compound; functional; remark; result
650 °C-grown MoS2 + 15% WS2 alloy (anion share 0.7, P dopant at 10^19.7 atoms/cm³); VASP (PBEsol with hybrid band edges); -; "log₁₀(p/cm⁻³) 16.88; log₁₀(compensating charge density/cm⁻³) 18.8; log₁₀(solubility/cm⁻³) 16.81; chemical potential excess over saturation 0.810 eV"
crystal of germanium grown at 700 °C with gallium impurities at a density of 10^16.1 cm⁻³; VASP (PBEsol with hybrid band edges); -; "log₁₀(p/cm⁻³) 16.10; acceptor depth 0.00817 eV"
silicon–germanium with 20% germanium content, grown at 900 °C and doped with gallium to 10^20 atoms/cm³; HSE (25% exact exchange in Si, 33% in Ge) defect energies with mass action; -; "log₁₀(p/cm⁻³) 20.00; log₁₀(solubility/cm⁻³) 19.83; chemical potential excess over saturation 0.0824 eV"
10^18 cm⁻³ Mg-doped CuGaSe2 from growth at 600 °C, Cu share 0.8 and anion share 1; VASP (PBEsol with hybrid band edges); -; "log₁₀(p/cm⁻³) 17.57; log₁₀(compensating charge density/cm⁻³) 20.04"
10^20.4 cm⁻³ Zn-doped CuScO2 from growth at 1100 °C, Cu share 1 and anion share 0.8; VASP (PBEsol with hybrid band edges); -; "log₁₀(p/cm⁻³) 17.54; log₁₀(compensating charge density/cm⁻³) 20.27; log₁₀(solubility/cm⁻³) 20.04; chemical potential excess over saturation 0.112 eV"
Si:B,As grown at 900 °C with [B] = 10^20.63 cm⁻³ and [As] = 10^20.3 cm⁻³; VASP (PBEsol); -; "log₁₀(p/cm⁻³) 20.36; acceptor depth 0.0263 eV; log₁₀(solubility/cm⁻³) 19.84; chemical potential excess over saturation 0.284 eV"
CdTe:P ([P] = 10^20.7 cm⁻³, growth temperature 1000 °C, anion share 1); VASP (PBEsol); -; "log₁₀(p/cm⁻³) 20.39; acceptor depth 0.0498 eV; log₁₀(compensating charge density/cm⁻³) 20.04; chemical potential excess over saturation 0.921 eV"
ZnTe:Na ([Na] = 10^19.4 cm⁻³, growth temperature 300 °C, anion share 0.31); our DFT code (r2SCAN); -; "log₁₀(p/cm⁻³) 16.32; log₁₀(compensating charge density/cm⁻³) 16.97; chemical potential excess over saturation 0.478 eV"
SnSe:Na ([Na] = 10^18.3 cm⁻³, growth temperature 300 °C, anion share 1); HSE (33% exact exchange) defect energies in mass action; -; "log₁₀(p/cm⁻³) 18.34; chemical potential excess over saturation -0.101 eV"
GaAs:Mg ([Mg] = 10^17.4 cm⁻³, growth temperature 600 °C, anion share 0.5); VASP (PBEsol); -; "log₁₀(p/cm⁻³) 17.37; chemical potential excess over saturation -0.389 eV"
GaP:Be ([Be] = 10^18.8 cm⁻³, growth temperature 900 °C, anion share 0); our DFT code (r2SCAN); -; "log₁₀(p/cm⁻³) 18.80; acceptor depth 0.0392 eV; log₁₀(solubility/cm⁻³) 19.40; chemical potential excess over saturation -0.283 eV"
aluminum-doped 4H-SiC with a doping concentration of 10^19.4 cm⁻³, grown at 1700 °C, an anion share of 0.9 and a hydrogen pressure of 10^−1 bar; VASP (PBEsol with hybrid band edges); hydrogen from H2 or its compound with the anion, whichever gives it the lower chemical potential; "log₁₀(p/cm⁻³) 16.96; log₁₀(compensating charge density/cm⁻³) 16.48; chemical potential excess over saturation -0.146 eV"
sodium-doped SnS with a dopant concentration of 10^19.4 cm⁻³, annealed at 350 °C after growth at 380 °C, an anion share of 1 and a hydrogen partial pressure of 10^−4 bar; HSE (33% exact exchange) defect energies in mass action; hydrogen from H2 or its compound with the anion, whichever gives it the lower chemical potential; "log₁₀(p/cm⁻³) 19.40; log₁₀(compensating charge density/cm⁻³) 14.56; log₁₀(solubility/cm⁻³) 19.37; chemical potential excess over saturation 0.00776 eV"
GaSe:Zn ([Zn] = 10^17.6 cm⁻³, growth temperature 350 °C, anion share 0.75); VASP (PBEsol with hybrid band edges); -; "log₁₀(p/cm⁻³) 14.99; chemical potential excess over saturation 0.455 eV"
WS2:Nb ([Nb] = 10^20.5 cm⁻³, growth temperature 1100 °C, anion share 0.8); HSE06 defect energies with mass action; -; "log₁₀(p/cm⁻³) 20.50; log₁₀(solubility/cm⁻³) 20.66; chemical potential excess over saturation -0.111 eV"
MoS2:Nb ([Nb] = 10^20.51 cm⁻³, growth temperature 1100 °C, anion share 0.7); VASP (PBEsol with hybrid band edges); -; "log₁₀(p/cm⁻³) 20.51; acceptor depth 0.177 eV; chemical potential excess over saturation 0.0619 eV"
500 °C-grown InAs + 47% GaAs alloy (anion share 0.6, Be dopant at 10^19.3 atoms/cm³); our DFT code (r2SCAN); -; "log₁₀(p/cm⁻³) 19.30; log₁₀(solubility/cm⁻³) 19.71; chemical potential excess over saturation -0.136 eV"
800 °C-grown GaAs + 43% AlAs alloy (anion share 0.5, Mg dopant at 10^18.2 atoms/cm³); VASP (PBEsol with hybrid band edges); -; "log₁₀(p/cm⁻³) 18.06; acceptor depth 0.0364 eV; chemical potential excess over saturation -0.0529 eV"
zinc-doped GaAs with a dopant concentration of 10^19 cm⁻³, annealed at 450 °C after growth at 600 °C, an anion share of 0.5 and a hydrogen partial pressure of 10^−1 bar; our DFT code (r2SCAN); -; "log₁₀(p/cm⁻³) 19.00; chemical potential excess over saturation -0.533 eV"
Si:Ga,Sb grown at 850 °C with [Ga] = 10^19.8 cm⁻³ and [Sb] = 10^18.4 cm⁻³; VASP (PBEsol); -; "log₁₀(p/cm⁻³) 19.78; log₁₀(compensating charge density/cm⁻³) 18.01"
AlSb with 4% GaSb, doped with 10^18.5 cm⁻³ Zn, grown at 450 °C with anion share 0.5 and 10^−3 bar of hydrogen, annealed at 350 °C; VASP (PBEsol); -; "log₁₀(p/cm⁻³) 18.50; acceptor depth 0.0295 eV; chemical potential excess over saturation -0.455 eV"
CuI:Li ([Li] = 10^15 cm⁻³, growth temperature 300 °C, anion share 1); VASP (PBEsol with hybrid band edges); -; "log₁₀(p/cm⁻³) 19.34; log₁₀(compensating charge density/cm⁻³) 17.39; log₁₀(solubility/cm⁻³) 21.36; chemical potential excess over saturation -0.724 eV"
(P, Be)-codoped ZnTe (10^17.63 and 10^20.3 cm⁻³, respectively) grown at 720 °C and an anion share of 1; VASP (PBEsol with hybrid band edges); -; "log₁₀(p/cm⁻³) 17.55; acceptor depth 0.0447 eV; log₁₀(compensating charge density/cm⁻³) 14.01; chemical potential excess over saturation -0.0313 eV"
400 °C-grown SnS + 10% SnSe alloy (anion share 0.85, Li dopant at 10^18.55 atoms/cm³); our DFT code (r2SCAN); -; log₁₀(p/cm⁻³) 19.68